{"formula": "gamma-Y2Si2O7", "case": "F(O), atomic position 4e: 0.29, 0.55, 0.14", "xc": "r2SCAN with HSE06 band edges", "remark": "further charges may be stable", "transition level (+/−) above Ev [eV]": 4.86, "transition level (+/−) below Ec [eV]": 1.87}